Calculated properties

Pt3Ag5 (P4/mmm) was studied in r²SCAN, where its conventional cell volume equals 131.3 Å³, its number of formula units Z equals 1 and its volume per atom equals 16.41 Å³.
Within Stillinger-Weber (force field), Cd4Se3Te (Amm2) is found to have a conventional cell volume (16 atoms) of 466.9 Å³.
Within PBEsol, Ti3AlC (Pm-3m) is found to have a conventional cell volume of 70.98 Å³ and a number of atoms in the cell of 5.
Within SevenNet-l3i5 (machine-learned potential), hexagonal B2Co3Ho (P6/mmm) is found to have a conventional cell volume (6 atoms) of 65.09 Å³.
rhombohedral Cd$_4$SnSe$_2$Te$_3$ (R3m) was studied in HSE06, where its conventional cell volume (hexagonal axes) equals 797.7 Å³ and its number of formula units Z equals 3.
Within r²SCAN, tetragonal BSi$_2$Bi (I$\bar{4}$2d) is found to have a conventional cell volume of 310.9 Å³ and a number of atoms in the cell of 16.
monoclinic CsMo$_2$O$_3$(PO$_4$)$_2$ (P2$_1$/c) was studied in r2SCAN+U, where its conventional cell volume (Z = 4) equals 1003 Å³.
Within PET-OMat-S (machine-learned potential), hexagonal Li$_4$InGe (P$\bar{6}$m2) is found to have a conventional cell volume (Z = 1) of 104.0 Å³ and a volume per atom of 17.33 Å³.
Within PBEsol, orthorhombic ZrV$_2$W$_3$Si$_3$ (Amm2) is found to have a conventional cell volume of 265.6 Å³, a number of formula units Z of 2 and a volume per atom of 14.76 Å³.
tetragonal Sc$_3$AgIn$_2$ (P4/mmm) was studied in PBEsol, where its conventional cell volume (6 atoms) equals 125.5 Å³.
cubic MgZrFeSn (F$\bar{4}$3m) was studied in r²SCAN, where its conventional cell volume (Z = 4) equals 280.8 Å³ and its volume per atom equals 17.55 Å³.
Hf15MoGe16 (Cm) was studied in r²SCAN, where its conventional cell volume (Z = 2) equals 1151 Å³.